DFT results

orthorhombic Sn<sub>2</sub>PbMg<sub>2</sub>Se<sub>2</sub>Te<sub>3</sub> in No. 71 by HSE06 → E<sub>f</sub> -0.65 eV per atom
tetragonal Ni<sub>2</sub>RuZnC in No. 123 by r2SCAN → E<sub>f</sub> -0.04 eV per atom
cubic Ca<sub>4</sub>Ir<sub>7</sub>As<sub>6</sub> in No. 229 by r2SCAN → E<sub>f</sub> -0.74 eV per atom
hexagonal WCoGe in No. 186 by HSE06 → E<sub>f</sub> 0.27 eV per atom